DFT results

Fe-Ni compound FeNi5 in P4/mmm, No. 123 by EAM (force field) → unit cell volume 64.13 Å³, number of atoms in the cell 6
Al2Se3 (dialuminum triselenide) in Cmc21, No. 36 by r²SCAN+D3(BJ) → unit cell volume 456.1 Å³, number of atoms in the cell 20
Ca-Pt-Ga compound Ca4Pt7Ga6 in Im-3m, No. 229 by r2SCAN → unit cell volume (Z = 2) 609.6 Å³
MgSiO3 (magnesium metasilicate) in Cm, No. 8 by rigid-ion Morse (force field) (remark: doubtful: it relaxed to a cell whose proportions differ from the given one's by over 8%) → unit-cell volume 202.0 Å³, number of formula units Z 4
ZrNbN3 in R-3 by r2SCAN → unit-cell volume (hexagonal axes, 30 atoms) 367.5 Å³
La-Rh-Zn compound LaRh2Zn4 in I4/mmm, No. 139 by HSE06 → cell volume V (14 atoms) 231.2 Å³, volume per atom 16.51 Å³
In5GaAl2P8 (indium gallium aluminum phosphide) in Amm2, No. 38 by PET-OMat-S (machine-learned potential) → unit cell volume 773.3 Å³, number of formula units Z 2
α-ThSi2-type lanthanum disilicide by rMS-RPBEl → volume of the unit cell 259.3 Å³, number of atoms in the cell 12
HgZnTe2 in Pm by r2SCAN → cell volume V 509.7 Å³, number of atoms in the cell 16, volume per atom 31.86 Å³
BiSbSeTe2 in Pm by PBE+D3(BJ) → cell volume 309.5 Å³, number of atoms in the cell 10
Hf-Zn compound Hf2Zn in I4/mmm, No. 139 by r2SCAN → volume of the unit cell 117.1 Å³, number of atoms in the cell 6
ordered AlP0.25As0.5Sb0.25 in Pmm2, No. 25 by r2SCAN → unit cell volume (8 atoms) 189.9 Å³
MgAg2PbSe4 in I-42m by MACE-MPA-0 (machine-learned potential) → cell volume (Z = 2) 464.0 Å³
TiCo10B3 in Fm-3m by r2SCAN → unit cell volume 1113 Å³, number of formula units Z 8
YIrCoSi2 (yttrium iridium cobalt silicide) in I-4m2, No. 119 by optPBE-vdW → unit cell volume (Z = 2) 158.7 Å³, volume per atom 15.87 Å³
Sc-Rh-Sn compound Sc6Rh2Sn in Immm, No. 71 by r2SCAN → cell volume (36 atoms) 767.2 Å³, volume per atom 21.31 Å³
MnP-type MoAs in Pnma by PBE → unit cell volume 131.7 Å³, number of formula units Z 4
Pb3Hf2ZrO9 (lead hafnium zirconium oxide) in P4/mmm, No. 123 by PBE → unit cell volume (Z = 1) 216.6 Å³
HgZnSe2 in P3m1 by PBE → unit cell volume (4 atoms) 108.3 Å³
GdAgOTe in P4/nmm, No. 129 by PBEsol → conventional cell volume 159.6 Å³, number of atoms in the cell 8, volume per atom 19.95 Å³
Ti-Ga-Al compound Ti6Ga2Al in P-62m, No. 189 by r2SCAN → cell volume (9 atoms) 150.8 Å³
HfZr2N in Cmc21 by r2SCAN → volume of the conventional unit cell 286.4 Å³, number of formula units Z 4
Cs2TlCu3O3 (cesium thallium copper oxide) in I-4, No. 82 by r²SCAN+U → cell volume 1670 Å³, number of atoms in the cell 72
Mn-Fe-Co compound Mn2Fe5Co in Amm2, No. 38 by PET-OMat-S (machine-learned potential) → conventional cell volume (16 atoms) 181.2 Å³, volume per atom 11.33 Å³